tantalum copper nitride (Ta3Cu2N) (space group P4_132) / DFT-r2SCAN / total magnetic moment per formula unit 0.00 μB